DFT results

optB86b-vdW gives POI₃ in C2, No. 5 a magnetic moment per formula unit of 0.00 μB.

r²SCAN predicts that Cd₂InGaGe₂N₆ in P1, No. 1 has a magnetic moment per formula unit of 0.00 μB.

r²SCAN predicts that ZrGa₂Al in I4̄m2, No. 119 has a magnetic moment per formula unit of 0.00 μB.

PW91 predicts that CaZnMn₄Se₈ in F4̄3m, No. 216 (remark: not the ground state) has a magnetic moment per formula unit of 15.88 μB.

r²SCAN gives AgNiF₆ in P1̄, No. 2 a magnetic moment per formula unit of 1.00 μB.

r2SCAN+rVV10 gives Bi3InO5Te in Pc a magnetic moment per formula unit of 0.00 μB.

r²SCAN gives MgNi₂Be₂ in I4/mmm, No. 139 a magnetic moment per formula unit of 0.00 μB.

HSE gives CaFeO₃ (calcium ferrate(IV)) in P2₁/c, No. 14 a magnetic moment per formula unit of 4.0 μB.